LaMn4Si2 in Cmmm / r²SCAN / N(EF) 0.53 per eV per atom
Au8Ag2Ni in C2/m, monoclinic / r²SCAN / N(EF) 0.37 per eV per atom
Ru5V6Ta in Immm, orthorhombic / r²SCAN / N(EF) 0.92 per eV per atom
Ga12Pd6Sr in R-3m, rhombohedral / r²SCAN / N(EF) 0.21 per eV per atom
Hf3C2N in Immm, orthorhombic / r²SCAN / N(EF) 0.17 per eV per atom
Sc2SbTe in P6_3/mmc, hexagonal / r2SCAN+rVV10 / N(EF) 0.61 per eV per atom
NbCo3In2 in P4/mmm / r²SCAN / N(EF) 0.46 per eV per atom
CaMo2B6 in Immm / r²SCAN / N(EF) 0.33 per eV per atom
Pt2Rh3Cr in Cmmm, orthorhombic / r²SCAN / N(EF) 1.19 per eV per atom
Y4GaTe3 in P2/c / r2SCAN+rVV10 / N(EF) 0.30 per eV per atom
Mo4FeB3 in I4/mcm / r²SCAN / N(EF) 0.47 per eV per atom
Mo5W3 in Amm2, orthorhombic / r²SCAN / N(EF) 0.44 per eV per atom
Co3Ge in P6_3/mmc, hexagonal / r²SCAN / N(EF) 0.86 per eV per atom
V9NiO15 in P-1, triclinic / r2SCAN+U / N(EF) 0.21 per eV per atom
SrNiCu2Ga4 in R-3m / r²SCAN / N(EF) 0.33 per eV per atom
Cu3Rh2Sr in Cmcm, orthorhombic / r²SCAN / N(EF) 0.48 per eV per atom